First-principles data

At the r2SCAN meta-GGA level, La2MnNi3Ge4 (P-4m2) shows a unit cell volume of 176.9 Å³ and a number of atoms in the cell of 10.
According to r2SCAN+rVV10, LiHf4S7 (R3m) has a unit cell volume (hexagonal axes) of 710.3 Å³ and a number of atoms in the cell of 36.
According to MS-PBEl, Cd3MgS2Se2 (R3m) has a unit cell volume (hexagonal axes) of 648.7 Å³ and a number of formula units Z of 3.
According to DFT-LDA, B1 zirconium nitride has a unit cell volume (8 atoms) of 93.00 Å³.
At the PET-OMat-S (machine-learned potential) level, NiRu2Cu5 (Pmmm) shows a unit cell volume of 98.74 Å³ and a number of formula units Z of 1.
According to r2SCAN meta-GGA, cesium hypophosphite (CsH2PO2) (Pnma) has a unit cell volume of 444.0 Å³ and a number of formula units Z of 4.
According to HSE06 hybrid DFT, AlInGaBAs4 (Pm) has a unit cell volume (Z = 1) of 172.5 Å³.
According to r2SCAN meta-GGA, Y3Si2 (Cmmm) has a unit cell volume of 245.9 Å³ and a number of formula units Z of 2.